DFT results

[r2SCAN] Ti8Al2C3N3 (#164): states at the Fermi level per eV per atom of its element (Ti 3d) = 0.66, states at the Fermi level per eV per atom of its element (Al 3p) = 0.15, states at the Fermi level per eV per atom of its element (C 2p) = 0.039, states at the Fermi level per eV per atom of its element (N 2p) = 0.043
[r2SCAN] NbCr (#221): states at the Fermi level per eV per atom of its element (Nb 4d) = 0.56, states at the Fermi level per eV per atom of its element (Cr 3d) = 1.08
[r2SCAN] TiCrAl6 (#123): states at the Fermi level per eV per atom of its element (Ti 3d) = 0.88, states at the Fermi level per eV per atom of its element (Cr 3d) = 0.39, states at the Fermi level per eV per atom of its element (Al 3p) = 0.12
[r2SCAN] NiSnSe (Pca21): states at the Fermi level per eV per atom of its element (Ni 3d) = 0.16, states at the Fermi level per eV per atom of its element (Sn 5s) = 0.021, states at the Fermi level per eV per atom of its element (Sn 5p) = 0.058, states at the Fermi level per eV per atom of its element (Se 4p) = 0.11